Calculated properties

Task: estimate the DFT (PBEsol) result for trigonal Pt3Co4Mn3 in P3m1 (remark: doubtful: the run may have ended in a false, metastable or unconverged electronic or spin state).
Answer: unit cell volume 120.3 Å³ and number of formula units Z 1

Task: estimate the DFT (PBEsol) result for PtTe2 in P-3m1.
Answer: unit cell volume (Z = 1) 72.14 Å³